DFT results

| Compound | Symmetry | Case | Method | Remark | Formation energy [eV atom⁻¹] | experiment |
|---|---|---|---|---|---|---|
| orthorhombic Al4NiPtAgCo | Pmmm | superlattice, 1/1 stacking | DFT-r2SCAN | doubtful: it includes the strain energy of another functional's geometry | -0.57 | - |
| orthorhombic Fe3MnO5 | Cmcm | - | r2SCAN+U | - | -1.69 | - |
| hexagonal CuMg15 | P-6m2 | - | DFT-r2SCAN | - | 0.02 | - |
| hexagonal NiHf5Sb3 | P6_3/mcm | - | r2SCAN+rVV10 | - | -0.61 | - |
| tetragonal In8P2As4BiSb | I-42m | - | DFT-PBEsol | - | -0.12 | - |
| orthorhombic Ga3ZnSc4 | Pmm2 | - | DFT-r2SCAN | - | -0.59 | - |
| orthorhombic PtBaSi2 | Pmmn | - | DFT-r2SCAN | - | -0.80 | - |
| orthorhombic ZrY | Pbcm | - | DFT-r2SCAN | - | 0.06 | - |
| monoclinic Zn3IrY3 | C2/m | - | DFT-r2SCAN | - | -0.52 | - |
| hexagonal Rh3Th7 | P6_3mc | - | RPBE | - | -0.59 | formation enthalpy = -757.3 kJ/mol (hexagonal, 298 K) |
| C2H3F2NO | P21/c | - | r2SCAN+rVV10 | - | -0.90 | - |
| orthorhombic CuLaSrS3 | Pnma | - | DFT-r2SCAN | - | -1.98 | - |
| hexagonal Be17Pd2 | P-6m2 | - | DFT-r2SCAN | - | -0.13 | - |
| hexagonal AgNiNb | P6_3/mmc | - | r2SCAN-L | - | 0.16 | - |
| orthorhombic AgCrGe2 | Pbcm | - | DFT-r2SCAN | - | 0.18 | - |
| monoclinic Ga2Y6S | P2_1/c | - | DFT-r2SCAN | - | -0.86 | - |
| Sc5HfCu4 | P4/mmm | - | vdW-DF-cx | doubtful: it includes the strain energy of another functional's geometry | -0.20 | - |
| orthorhombic TaI2Cl2 | Immm | - | r2SCAN+rVV10 | - | -1.10 | - |
| tetragonal Au4MgLa2Ge3 | P-4m2 | - | DFT-r2SCAN | - | -0.71 | - |
| orthorhombic Ga4Zn4Y3 | Immm | - | DFT-r2SCAN | - | -0.58 | - |
| orthorhombic Al5Ni3Hf2 | Cmc2_1 | - | DFT-r2SCAN | - | -0.61 | - |
| Zr2Co3Al | P63/mmc | - | DFT-r2SCAN | - | -0.35 | - |
| monoclinic CuBTeS | Cc | - | DFT-r2SCAN | - | -0.10 | - |
| orthorhombic Al3GaO6 | Pna2_1 | - | DFT-HSE06 | - | -2.83 | - |
| Cu2PdGeO5 | P2/m | - | DFT-r2SCAN | - | -0.98 | - |
| monoclinic Al2In2Se3Te | Pm | - | r2SCAN+D3(BJ) | - | -0.67 | - |
| tetragonal SnAl7Ba2 | P-4m2 | - | DFT-r2SCAN | - | -0.29 | - |
| Hg2Ni2SF6 | Fd-3m | - | r2SCAN+U | - | -1.80 | - |
| rhombohedral Ta2Cu3Ag3Te8 | R3m | - | DFT-r2SCAN | - | -0.29 | - |
| tetragonal ZnSrSb2 | I4/mmm | - | DFT-r2SCAN | - | -0.68 | - |
| orthorhombic InZn2PN4 | Pmn2_1 | - | DFT-r2SCAN | - | -0.45 | - |
| monoclinic SnThS3 | P2_1/m | - | MACE-MPA-0+D3(BJ) (machine-learned potential) | - | -1.48 | - |